Computed values

With DFT (r2SCAN), we obtain for InGa3BBi5 [R3m] a unit-cell volume (hexagonal axes, 30 atoms) of 931.5 Å³.

Calculations on NiP2 [Pnnm] with mBEEF yield a unit-cell volume of 80.57 Å³, a number of atoms in the cell of 6 and a volume per atom of 13.43 Å³.

Calculations on AlB3P2As2 [Cmm2] with hybrid DFT (HSE06) yield a unit-cell volume of 236.1 Å³ and a number of formula units Z of 2.

Calculations on Cs3SbBr6 [P4_2/m] with r²SCAN+rVV10 yield a unit-cell volume (Z = 2) of 755.0 Å³ and a volume per atom of 37.75 Å³.

With r²SCAN+rVV10, we obtain for In4AlGaN6 [Cm] a unit-cell volume (24 atoms) of 330.1 Å³.

Calculations on Na3NbSe2Te2 [Fmm2] with r²SCAN+rVV10+SOC yield a unit-cell volume of 916.2 Å³ and a number of formula units Z of 4.

Calculations on CaSiTeO6 [P312] with hybrid DFT (HSE06) yield a unit-cell volume of 106.4 Å³ and a number of formula units Z of 1.

With PET-MAD-S 1.6 (machine-learned potential), we obtain for BaMoO4 [P21/m] a unit-cell volume (Z = 2) of 206.6 Å³.

Calculations on AuCd-type MoIr with DFT (PBEsol) yield a unit-cell volume (Z = 2) of 58.09 Å³.

With DFT (r2SCAN), we obtain for ScPd6Te [P4/mmm] a unit-cell volume of 129.5 Å³, a number of formula units Z of 1 and a volume per atom of 16.19 Å³.

Calculations on Cu3NiO5 [C2/c] with hybrid DFT (HSE06) yield a unit-cell volume of 745.9 Å³ and a number of atoms in the cell of 72.

With rev-vdW-DF2, we obtain for GeBi2Te4 [R3m] a unit-cell volume (hexagonal axes, Z = 3) of 684.1 Å³.

Calculations on L10 VRh with MACE-MPA-0 (machine-learned potential) yield a unit-cell volume of 27.38 Å³, a number of atoms in the cell of 2 and a volume per atom of 13.69 Å³.

With DFT (r2SCAN), we obtain for BaMn3O4 [Cccm] a unit-cell volume of 487.7 Å³ and a number of formula units Z of 4.

With MACE-MPA-0 (machine-learned potential), we obtain for RuCo2Ni [P3m1] a unit-cell volume of 47.22 Å³, a number of atoms in the cell of 4 and a volume per atom of 11.80 Å³.

With DFT (PBE), we obtain for CsAg2As [R-3m] a unit-cell volume (hexagonal axes, Z = 3) of 379.4 Å³.

Calculations on Cs2PbGe2Te4 [C2/m] with DFT (PBEsol) yield a unit-cell volume of 641.9 Å³ and a number of formula units Z of 2.

Calculations on BaCaPt [I4/mmm] with DFT (PBE) yield a unit-cell volume (12 atoms) of 379.0 Å³ and a volume per atom of 31.58 Å³.

With GFN1-xTB (tight binding), we obtain for γ-CuBr [F-43m] a unit-cell volume (Z = 4) of 196.0 Å³.

Calculations on AlB2-type WB2 [P6/mmm] with MS2 yield a unit-cell volume (3 atoms) of 26.21 Å³.

Calculations on Rh3Zn [Pm-3m] with DFT (r2SCAN) yield a unit-cell volume of 54.55 Å³, a number of atoms in the cell of 4 and a volume per atom of 13.64 Å³.

Calculations on Cs2RuO4 [C2/m] with r²SCAN+rVV10 yield a unit-cell volume of 613.2 Å³ and a number of formula units Z of 4.

Calculations on CoZnTe2 [R-3m] with MACE-MPA-0 (machine-learned potential) yield a unit-cell volume (hexagonal axes) of 254.2 Å³ and a number of formula units Z of 3.

With r²SCAN+rVV10, we obtain for SrCu4Zn8 [I4/mmm] a unit-cell volume (26 atoms) of 380.9 Å³ and a volume per atom of 14.65 Å³.